Simulation summary

We ran WC on TeS (P63/mmc) (remark: doubtful: it includes the strain energy of another functional's geometry) and found that its energy difference ΔE with respect to the P1 phase is 222.0 meV/atom.